First-principles data

[r²SCAN+rVV10 with HSE06 band edges] orthorhombic CaB2O4(101)/cubic CaTe(100) heterointerface: valence offset (film less substrate) = -3.51 eV, conduction offset (film less substrate) = 1.68 eV